Simulation summary

At the r²SCAN level, the Gd-Mn compound GdMn₂ (R3̄m) (remark: the magnetic order is undecided) shows a total spin moment of 4.75 μB per formula unit. At the rev-vdW-DF2 level, (NS₂)₈(AsF₆)₇(PF₆) (C2/m) shows a magnetic moment of 0.00 μB/formula unit. At the r²SCAN level, calcium vanadium platinum silicide (Ca₂VPt₃Si₄) (P4̄m2) shows a total magnetic moment of 0.00 μB/formula unit. At the r²SCAN level, scandium nickel arsenide (Sc₂NiAs₂) (P6₃/mmc) shows a magnetic moment of 0.00 μB per formula unit.